First-principles data

| Crystal | Space group | Method | Calculated band gap [eV] |
|---|---|---|---|
| GeCO2Cl | C2/m | r²SCAN | 2.8 |
| Cs2Li2ThTe4 | C2/m | HSE | 2.1 |